1L WSSe (S side down) on a Ti(11-20) electrode by r2SCAN+rVV10 with HSE06 band edges (remark: the sheet didn't stay whole; this method failed a lab check: a barrier's change between two contacts, against spectra) → electron barrier 0.849 eV, hole barrier 1.081 eV
Fm-3m ScSb(100) on R-3m RbDyS2(0001) by r2SCAN+rVV10 with HSE06 band edges (remark: this method failed a lab check: a barrier's change between two metals on one substrate; 4f levels left out) → electron barrier 2.88 eV, hole barrier 0.264 eV
Ti5Ge3 on SiGe(110) by r2SCAN with HSE06 band edges → electron barrier 0.441 eV, hole barrier 0.593 eV
P63/mmc Ti3Al(10-10) on Fm-3m HoN(100) by r2SCAN+rVV10 with HSE06 band edges (remark: this method failed a lab check: a barrier's change between two metals on one substrate; 4f levels left out) → electron barrier -0.293 eV, hole barrier 1.12 eV
Hf<sub>2</sub>Cu/InP(110) Schottky junction by r2SCAN with HSE06 band edges (remark: this method failed its lab check) → electron barrier 0.22 eV, hole barrier 1.12 eV
Dy/In<sub>2</sub>AsP(110) Schottky junction by r2SCAN with HSE06 band edges (remark: this method failed a lab check: a barrier's change between two contacts on one III–V crystal; this method failed a lab check: a barrier's change between two nitrides or other such compounds on Si or Ge; 4f levels left out) → electron barrier -0.188 eV, hole barrier 0.939 eV
a-Si<sub>0.9</sub>Y<sub>0.1</sub>O<sub>1.67</sub>N<sub>0.19</sub>/GaN insulator-semiconductor interface by r2SCAN with hybrid band edges (remark: a learned potential made the glass; this method failed a lab check: barrier for electrons) → electron barrier 3.599 eV
monolayer SnSe on NiAl(110) by r2SCAN+rVV10 with HSE06 band edges (remark: this method failed a lab check: a barrier's change between two contacts, against spectra) → electron barrier 0.804 eV, hole barrier 0.741 eV
Ni<sub>3</sub>P(110) (I-4)/Zn<sub>2</sub>SnO<sub>4</sub>(001) (Imma) [spinel (100)] interface by r2SCAN+rVV10 with HSE06 band edges (remark: this method failed a lab check: a barrier's change between two metals on one substrate) → electron barrier 0.41 eV, hole barrier 2.41 eV
NiGe/AlGaAs<sub>2</sub>(001) Schottky junction by r2SCAN with HSE06 band edges (remark: this method failed a lab check: a barrier's change between two contacts on one III–V crystal; this method failed a lab check: a barrier's change between two nitrides or other such compounds on Si or Ge) → electron barrier 0.881 eV, hole barrier 0.858 eV
PtGe/InAlAs<sub>2</sub>(001) Schottky junction by r2SCAN with HSE06 band edges (remark: this method failed a lab check: a barrier's change between two contacts on one III–V crystal; this method failed a lab check: a barrier's change between two nitrides or other such compounds on Si or Ge) → electron barrier 0.62 eV, hole barrier 0.74 eV
TiSe<sub>2</sub>(0001) (P-3m1)/NdAlO<sub>3</sub>(0001) (R-3c) interface by r2SCAN+rVV10 with HSE06 band edges (remark: this method failed a lab check: a barrier's change between two metals on one substrate; 4f levels left out) → electron barrier 3.56 eV, hole barrier 2.11 eV
TiAl(101) (P4/mmm)/CuGaS<sub>2</sub>(103) (I-42d) interface by r2SCAN+rVV10 with HSE06 band edges (remark: this method failed a lab check: a barrier's change between two metals on one substrate) → electron barrier 1.12 eV, hole barrier 1.07 eV
1L PdSe<sub>2</sub> on a Pb(100) electrode by r2SCAN+rVV10 with HSE06 band edges (remark: this method failed a lab check: a barrier's change between two contacts, against spectra) → electron barrier 0.711 eV, hole barrier 1.534 eV
1L WSSe (Se side down) on a Zn(0001) electrode by r2SCAN+rVV10 with HSE06 band edges (remark: this method failed a lab check: a barrier's change between two contacts, against spectra) → electron barrier 0.812 eV, hole barrier 1.118 eV
AuSn/BeTe(110) Schottky junction by r2SCAN with HSE06 band edges (remark: this method failed its lab check) → electron barrier 1.82 eV, hole barrier 0.59 eV
Ir_Ti substitutional defect at the Si(111)/C49-TiSi<sub>2</sub>(131) interface, 1.3 x 10^14 cm^-2 by DFT-r2SCAN (remark: another sort of site lies lower; an idealized interface; this method failed its lab check) → electron barrier 0.56 eV, hole barrier 0.22 eV
Ru2Si on Si(111), with segregated Mo by r2SCAN with HSE06 band edges (remark: this method failed its lab check) → electron barrier 0.63 eV, hole barrier 0.49 eV
V/AlP(110) Schottky junction by r2SCAN with HSE06 band edges (remark: this method failed a lab check: a barrier's change between two contacts on one III–V crystal; this method failed a lab check: a barrier's change between two nitrides or other such compounds on Si or Ge) → electron barrier 0.53 eV, hole barrier 1.73 eV
amorphous Ca0.9Ta0.1O1.15 on GaN by r2SCAN with hybrid band edges (remark: a learned potential made the glass; this method failed a lab check: barrier for electrons) → electron barrier 1.524 eV
a-Zr<sub>0.7</sub>Zn<sub>0.3</sub>O<sub>1.7</sub>/4H-SiC insulator-semiconductor interface by r2SCAN with hybrid band edges (remark: a learned potential made the glass; this method failed a lab check: barrier for electrons) → electron barrier 0.328 eV
PtSn(10-11) (P6<sub>3</sub>/mmc)/GeSe(100) (Pnma) interface by r2SCAN+rVV10 with HSE06 band edges (remark: this method failed a lab check: a barrier's change between two metals on one substrate) → electron barrier 0.68 eV, hole barrier 0.66 eV
TiSi<sub>2</sub>(001) (Fddd)/CdS(110) (F-43m) interface by r2SCAN+rVV10 with HSE06 band edges (remark: this method failed a lab check: a barrier's change between two metals on one substrate) → electron barrier 0.179 eV, hole barrier 1.93 eV
Au(111) on rhombohedral perovskite-structured LaAlO<sub>3</sub>(10−10) by r2SCAN+rVV10 with HSE06 band edges → electron barrier 2.43 eV